| Compound | Symmetry | Case | Method | Result |
|---|---|---|---|---|
| C15H12ClN3O | P-1 | - | r²SCAN | r2SCAN gap without the coupling 3.06 eV |
| WNi4Pt3 | C2/m | - | r²SCAN | shear modulus 101 GPa; Young's modulus 267 GPa; Poisson ratio 0.33; density 16.1 g/cm³; hydrostatic bulk modulus 254 GPa; universal anisotropy index 0.67 |
| NiSiAsO | P4/nmm | - | r²SCAN | volume 13.7 Å³ per atom |
| Hf2CSb | R-3m | nitrogen on the carbon site, on 1 of 7 sublattice sites | r²SCAN | lattice constant a 3.439 Å; lattice constant c 20.51 Å; mean distance from the doped site to its 6 nearest neighbours 2.297 Å; change in volume per atom -0.497 % |
| 6R-calcium digermanide | - | - | r²SCAN | shear modulus 39.5 GPa; Young's modulus 96.2 GPa; Poisson ratio 0.22; density 4.39 g/cm³; hydrostatic bulk modulus 56.5 GPa; universal anisotropy index 0.31 |
| BaNiRhAs2 | I-4m2 | - | r²SCAN | field gradient Vzz (Ba) -6.61 ×10²¹ V/m²; field gradient's asymmetry (Ba) 0.00; quadrupole coupling size (Ba) 37.7 MHz; highest NQR line (Ba) 18.9 MHz; field gradient Vzz (Ni) 1.64 ×10²¹ V/m²; field gradient's asymmetry (Ni) 0.00 |
| Ba2PaIrO6 | Fm-3m | - | r²SCAN | energy above hull 12 meV/atom; cohesive energy 6.34 eV/atom; density 8.80 g/cm³; formation energy with spin-orbit coupling -2.895 eV/atom |
| Ca4Al6O13 | I-43m | - | r²SCAN | band gap's slope at 300 K (by thermal expansion) -0.02 meV/K; band gap's zero point shift (by thermal expansion) -41 meV; band gap's shift at 300 K (by thermal expansion) -38 meV |